We ran r²SCAN on intermetallic La3RuZn (#2) and found that its Fermi-level density of states is 0.74 per eV per atom.